DFT results

crystal & symmetry & case & method & remark & result \\
\hline
HfZrO4 & P21/c & electrons & HSE06 with spin–orbit coupling & - & Seebeck coefficient at 600 K (doping 1e+18 per cm³) -739 μV/K; Seebeck coefficient at 600 K (doping 1e+19 per cm³) -542 μV/K; Seebeck coefficient at 600 K (doping 1e+20 per cm³) -350 μV/K; Seebeck coefficient at 600 K (doping 1e+21 per cm³) -186 μV/K \\
Cu4CdZnSn2S8 & P-42m & electrons & r²SCAN with spin–orbit coupling & The undoped crystal's own electrons and holes change the coefficient by 10 μV/K or more up to 10¹⁸ per cm³ at 600 K and up to 10¹⁹ at 900 K, and the second set's often at heavier doping and lower temperature too. Those values hang on the gap, and on giving electrons and holes the same relaxation time. r2SCAN usually makes a gap too narrow. HSE06 gives these bands a gap of 1.13 eV & Seebeck coefficient at 600 K (doping 1e+18 per cm³) -205 μV/K; Seebeck coefficient at 600 K (doping 1e+19 per cm³) -143 μV/K; Seebeck coefficient at 600 K (doping 1e+20 per cm³) -70 μV/K \\
S$_3$Sr & #113 & hole carriers & r²SCAN with spin–orbit coupling & - & Seebeck coefficient at 600 K (doping 1e+18 per cm³) 795 μV/K; Seebeck coefficient at 600 K (doping 1e+19 per cm³) 596 μV/K; Seebeck coefficient at 600 K (doping 1e+20 per cm³) 399 μV/K; Seebeck coefficient at 600 K (doping 1e+21 per cm³) 207 μV/K \\
AgAuO$_4$Y$_2$ & #187 & CB electrons & r²SCAN with spin–orbit coupling & - & Seebeck coefficient at 600 K (doping 1e+18 per cm³) -573 μV/K; Seebeck coefficient at 600 K (doping 1e+19 per cm³) -375 μV/K; Seebeck coefficient at 600 K (doping 1e+20 per cm³) -187 μV/K; Seebeck coefficient at 600 K (doping 1e+21 per cm³) -53 μV/K \\
Ag2PdO2 & Immm & electrons & HSE06 with spin–orbit coupling & - & Seebeck coefficient at 600 K (doping 1e+18 per cm³) -512 μV/K; Seebeck coefficient at 600 K (doping 1e+19 per cm³) -316 μV/K; Seebeck coefficient at 600 K (doping 1e+20 per cm³) -141 μV/K; Seebeck coefficient at 600 K (doping 1e+21 per cm³) -65 μV/K \\
F$_{17}$La$_5$Sr & #1 & CB electrons & r²SCAN with spin–orbit coupling & The electrons are so heavy that they may hop rather than move in bands, which the calculation assumes & Seebeck coefficient at 600 K (doping 1e+18 per cm³) -879 μV/K; Seebeck coefficient at 600 K (doping 1e+19 per cm³) -681 μV/K; Seebeck coefficient at 600 K (doping 1e+20 per cm³) -482 μV/K; Seebeck coefficient at 600 K (doping 1e+21 per cm³) -283 μV/K \\
GaGeO$_3$ & #162 & CB electrons & HSE06 with spin–orbit coupling & - & Seebeck coefficient at 600 K (doping 1e+18 per cm³) -430 μV/K; Seebeck coefficient at 600 K (doping 1e+19 per cm³) -237 μV/K; Seebeck coefficient at 600 K (doping 1e+20 per cm³) -84 μV/K \\
Ag$_3$LaS$_3$ & #148 & hole carriers & r²SCAN with spin–orbit coupling & - & Seebeck coefficient at 600 K (doping 1e+18 per cm³) 752 μV/K; Seebeck coefficient at 600 K (doping 1e+19 per cm³) 554 μV/K; Seebeck coefficient at 600 K (doping 1e+20 per cm³) 357 μV/K; Seebeck coefficient at 600 K (doping 1e+21 per cm³) 165 μV/K \\
CaO$_4$Sr & #12 & CB electrons & r²SCAN with spin–orbit coupling & - & Seebeck coefficient at 600 K (doping 1e+18 per cm³) -706 μV/K; Seebeck coefficient at 600 K (doping 1e+19 per cm³) -508 μV/K; Seebeck coefficient at 600 K (doping 1e+20 per cm³) -310 μV/K; Seebeck coefficient at 600 K (doping 1e+21 per cm³) -120 μV/K \\
Ba2SrBN3 & P4/mmm & electrons & HSE06 with spin–orbit coupling & - & Seebeck coefficient at 600 K (doping 1e+18 per cm³) -501 μV/K; Seebeck coefficient at 600 K (doping 1e+19 per cm³) -306 μV/K; Seebeck coefficient at 600 K (doping 1e+20 per cm³) -131 μV/K; Seebeck coefficient at 600 K (doping 1e+21 per cm³) -80 μV/K \\
phenacite (Be$_2$O$_4$Si) & - & hole carriers & r²SCAN with spin–orbit coupling & - & Seebeck coefficient at 600 K (doping 1e+18 per cm³) 800 μV/K; Seebeck coefficient at 600 K (doping 1e+19 per cm³) 602 μV/K; Seebeck coefficient at 600 K (doping 1e+20 per cm³) 404 μV/K; Seebeck coefficient at 600 K (doping 1e+21 per cm³) 210 μV/K \\
AsNa$_3$ & #194 & hole carriers & r²SCAN with spin–orbit coupling & The undoped crystal's own electrons and holes change the coefficient by 10 μV/K or more up to 10¹⁸ per cm³ at 600 K and up to 10¹⁹ at 900 K, and the second set's often at heavier doping and lower temperature too. Those values, of which some even have their sign reversed, hang on the gap, and on giving electrons and holes the same relaxation time. r2SCAN usually makes a gap too narrow. HSE06 gives these bands a gap of 0.66 eV & Seebeck coefficient at 600 K (doping 1e+18 per cm³) 618 μV/K; Seebeck coefficient at 600 K (doping 1e+19 per cm³) 519 μV/K; Seebeck coefficient at 600 K (doping 1e+20 per cm³) 328 μV/K; Seebeck coefficient at 600 K (doping 1e+21 per cm³) 161 μV/K \\